Calculated properties

the cesium lead neptunium chloride CsPbNpCl₆ (Imma) was studied in r2SCAN+U, where its Np 5f orbital occupancy per atom equals 4.2, its occupied Np 5f band centre relative to the VBM equals -0.32 eV, its Cl 3p orbital occupancy per atom equals 5.5 and its occupied Cl 3p band centre relative to the VBM equals -3.05 eV.
the calcium lanthanum copper oxide CaLa₂Cu₂O₆ (I4/mmm) was studied in DFT (r2SCAN), where its O 2p orbital occupancy per atom equals 5.0 and its occupied O 2p band centre relative to the VBM equals -3.15 eV.
the neptunium zirconium fluoride NpZr₂F₁₁ (Ibam) was studied in r2SCAN+U, where its F 2p orbital occupancy per atom equals 5.5 and its occupied F 2p band centre relative to the VBM equals -5.95 eV.
Within r2SCAN+U, RbU2O6 (Imma) is found to have a Rb 4p orbital occupancy per atom of 6.0, an occupied Rb 4p band centre relative to the VBM of -10.69 eV, a U 6d orbital occupancy per atom of 1.6, an occupied U 6d band centre relative to the VBM of -4.00 eV, a U 5f orbital occupancy per atom of 2.4 and an occupied U 5f band centre relative to the VBM of -2.22 eV.
the zirconium titanium silver carbide Zr₂TiAgC (P4/mmm) was studied in DFT (r2SCAN), where its C 2p orbital occupancy per atom equals 3.4 and its C 2p-band center vs. EF (occupied states) equals -3.33 eV.
Within DFT (r2SCAN), Zr₂RhGa₃ intermetallic (Cm) is found to have a Ga 4p orbital occupancy per atom of 2.3 and a Ga 4p-band center vs. EF (occupied states) of -3.22 eV.
Within DFT (r2SCAN), Co₃PdPt₁₂ intermetallic (P4/mmm) is found to have a Co 3d orbital occupancy per atom of 7.5, a Co 3d-band center vs. EF (occupied states) of -2.78 eV, a Pd 4d orbital occupancy per atom of 9.2, a Pd 4d-band center vs. EF (occupied states) of -2.79 eV, a Pt 5d orbital occupancy per atom of 9.0 and a Pt 5d-band center vs. EF (occupied states) of -3.54 eV.
C₁₂H₁₀I₃N₂Sb (P1̄) was studied in r2SCAN+rVV10, where its Sb 5s orbital occupancy per atom equals 1.9, its occupied Sb 5s band centre relative to the VBM equals -7.82 eV, its Sb 5p orbital occupancy per atom equals 2.2, its occupied Sb 5p band centre relative to the VBM equals -3.56 eV, its I 5p orbital occupancy per atom equals 5.4 and its occupied I 5p band centre relative to the VBM equals -1.40 eV.
the dysprosium nickel gallium selenide Dy₃NiGaSe₇ (P6₃) was studied in DFT (r2SCAN), where its Se 4p orbital occupancy per atom equals 4.7 and its occupied Se 4p band centre relative to the VBM equals -2.47 eV.
ScHf4Ru5 (P4/mmm) was studied in DFT (r2SCAN), where its Sc 3d orbital occupancy per atom equals 1.8, its Sc 3d-band center vs. EF (occupied states) equals -1.97 eV, its Hf 5d orbital occupancy per atom equals 2.8, its Hf 5d-band center vs. EF (occupied states) equals -2.78 eV, its Ru 4d orbital occupancy per atom equals 7.4 and its Ru 4d-band center vs. EF (occupied states) equals -2.44 eV.
Within DFT (r2SCAN), Ti(AsO₄)F (C2/c) is found to have a Ti 3d orbital occupancy per atom of 1.9, an occupied Ti 3d band centre relative to the VBM of -3.57 eV, an As 4s orbital occupancy per atom of 0.5, an occupied As 4s band centre relative to the VBM of -8.31 eV, an As 4p orbital occupancy per atom of 1.1 and an occupied As 4p band centre relative to the VBM of -4.60 eV.
Within DFT (r2SCAN), Rb2GeW3O12 (C2) is found to have a W 5d orbital occupancy per atom of 3.1, an occupied W 5d band centre relative to the VBM of -4.21 eV, an O 2p orbital occupancy per atom of 4.9 and an occupied O 2p band centre relative to the VBM of -2.41 eV.
Within DFT (r2SCAN), Sr₃Zn₉In₂ intermetallic (Immm) is found to have a Zn 3d orbital occupancy per atom of 10, a Zn 3d-band center vs. EF (occupied states) of -7.47 eV, an In 5s orbital occupancy per atom of 1.6, an In 5s-band center vs. EF (occupied states) of -5.67 eV, an In 5p orbital occupancy per atom of 3.3 and an In 5p-band center vs. EF (occupied states) of -2.78 eV.
Within DFT (r2SCAN), Zr₃Cu₄Sn₂ intermetallic (P6̄2m) is found to have a Sn 5p orbital occupancy per atom of 3.2 and a Sn 5p-band center vs. EF (occupied states) of -3.12 eV.
YIr₂Ga₃ intermetallic (Cmcm) was studied in DFT (r2SCAN), where its Ga 4p orbital occupancy per atom equals 2.2 and its Ga 4p-band center vs. EF (occupied states) equals -4.05 eV.
Within DFT (r2SCAN), Hf₂FePdCu₂Al₂ (P4̄m2) is found to have a Cu 3d orbital occupancy per atom of 9.7, a Cu 3d-band center vs. EF (occupied states) of -3.63 eV, an Al 3p orbital occupancy per atom of 2.6 and an Al 3p-band center vs. EF (occupied states) of -3.18 eV.
Within DFT (r2SCAN), Ti₄GeC₂S (P6̄m2) is found to have a Ti 3d orbital occupancy per atom of 2.9, a Ti 3d-band center vs. EF (occupied states) of -2.95 eV, a Ge 4s orbital occupancy per atom of 1.5, a Ge 4s-band center vs. EF (occupied states) of -8.74 eV, a Ge 4p orbital occupancy per atom of 2.9 and a Ge 4p-band center vs. EF (occupied states) of -3.11 eV.
C4H18Cl2CuN10O2 (P-1) was studied in r2SCAN+rVV10, where its N 2p orbital occupancy per atom equals 3.9, its occupied N 2p band centre relative to the VBM equals -5.63 eV, its H 1s orbital occupancy per atom equals 0.4, its occupied H 1s band centre relative to the VBM equals -8.29 eV, its Cl 3p orbital occupancy per atom equals 5.7 and its occupied Cl 3p band centre relative to the VBM equals -2.10 eV.
NbCo₃Ga₂ intermetallic (P4/mmm) was studied in DFT (r2SCAN), where its Ga 4p orbital occupancy per atom equals 2.4 and its Ga 4p-band center vs. EF (occupied states) equals -4.44 eV.
Within DFT (r2SCAN), AuGeSi (Pmm2) is found to have a Si 3p orbital occupancy per atom of 2.8 and a Si 3p-band center vs. EF (occupied states) of -3.55 eV.
Within DFT (r2SCAN), the barium zirconium tungsten nitride Ba₂ZrW₂N₆ (R3̄m) is found to have a Ba 5p orbital occupancy per atom of 6.0, an occupied Ba 5p band centre relative to the VBM of -12.59 eV, a Zr 4d orbital occupancy per atom of 1.9, an occupied Zr 4d band centre relative to the VBM of -3.25 eV, a W 5d orbital occupancy per atom of 3.9 and an occupied W 5d band centre relative to the VBM of -3.20 eV.
the cesium thallium zinc fluoride CsTlZnF₄ (P2₁/m) was studied in DFT (r2SCAN), where its Cs 5p orbital occupancy per atom equals 5.9, its occupied Cs 5p band centre relative to the VBM equals -5.90 eV, its Tl 6s orbital occupancy per atom equals 1.8, its occupied Tl 6s band centre relative to the VBM equals -2.29 eV, its Tl 6p orbital occupancy per atom equals 0.5 and its occupied Tl 6p band centre relative to the VBM equals -3.01 eV.
Ba₂Ag₄Au₃In intermetallic (P4̄m2) was studied in DFT (r2SCAN), where its Ba 5p orbital occupancy per atom equals 6.0, its Ba 5p-band center vs. EF (occupied states) equals -13.81 eV, its Ag 4d orbital occupancy per atom equals 9.9, its Ag 4d-band center vs. EF (occupied states) equals -4.74 eV, its Au 5d orbital occupancy per atom equals 9.8 and its Au 5d-band center vs. EF (occupied states) equals -4.35 eV.
Within DFT (r2SCAN), Na3AlAs2 (Ibam) is found to have an Al 3p orbital occupancy per atom of 1.9, an As 4s orbital occupancy per atom of 1.6, an occupied As 4s band centre relative to the VBM of -9.73 eV, an As 4p orbital occupancy per atom of 4.4 and an occupied As 4p band centre relative to the VBM of -1.56 eV.
Hg₃Tl₆SeS₂ (C2/m) was studied in r2SCAN+rVV10, where its Hg 5d orbital occupancy per atom equals 9.9, its Hg 5d-band center vs. EF (occupied states) equals -7.15 eV, its Tl 6s orbital occupancy per atom equals 1.8, its Tl 6s-band center vs. EF (occupied states) equals -5.39 eV, its Tl 6p orbital occupancy per atom equals 1.3 and its Se 4p orbital occupancy per atom equals 4.4.
Within DFT (r2SCAN), LaAcSn₆ intermetallic (P4/mmm) is found to have an Ac 5f orbital occupancy per atom of 0.5, an Ac 5f-band center vs. EF (occupied states) of -2.89 eV, a Sn 5s orbital occupancy per atom of 1.5, a Sn 5s-band center vs. EF (occupied states) of -7.05 eV, a Sn 5p orbital occupancy per atom of 2.4 and a Sn 5p-band center vs. EF (occupied states) of -2.71 eV.
Co₄Rh₅ intermetallic (I4/mmm) was studied in DFT (r2SCAN), where its Co 3d orbital occupancy per atom equals 7.6, its Co 3d-band center vs. EF (occupied states) equals -2.91 eV, its Rh 4d orbital occupancy per atom equals 8.3 and its Rh 4d-band center vs. EF (occupied states) equals -3.00 eV.
Within DFT (r2SCAN), CaIrAl₄ intermetallic (Pmma) is found to have an Ir 5d orbital occupancy per atom of 8.3, an Ir 5d-band center vs. EF (occupied states) of -3.47 eV, an Al 3p orbital occupancy per atom of 2.3 and an Al 3p-band center vs. EF (occupied states) of -3.26 eV.
Within DFT (r2SCAN), Nd2Mn3Sb4S12 (P-1) is found to have a Nd 5d orbital occupancy per atom of 1.8, a Mn 3d orbital occupancy per atom of 5.3, an occupied Mn 3d band centre relative to the VBM of -2.81 eV, a Sb 5s orbital occupancy per atom of 1.9, an occupied Sb 5s band centre relative to the VBM of -8.43 eV and a Sb 5p orbital occupancy per atom of 2.3.
Sc₄SiN₂S (P6̄m2) was studied in DFT (r2SCAN), where its S 3p orbital occupancy per atom equals 4.8 and its S 3p-band center vs. EF (occupied states) equals -4.85 eV.
Sr₃I₅Br (P2/m) was studied in r2SCAN+rVV10, where its I 5p orbital occupancy per atom equals 5.8, its occupied I 5p band centre relative to the VBM equals -1.21 eV, its Br 4p orbital occupancy per atom equals 5.8 and its occupied Br 4p band centre relative to the VBM equals -2.00 eV.
C₁₄H₁₃NOS (P2₁) was studied in r2SCAN+rVV10, where its N 2p orbital occupancy per atom equals 3.3, its occupied N 2p band centre relative to the VBM equals -6.44 eV, its S 3p orbital occupancy per atom equals 4.0 and its occupied S 3p band centre relative to the VBM equals -2.70 eV.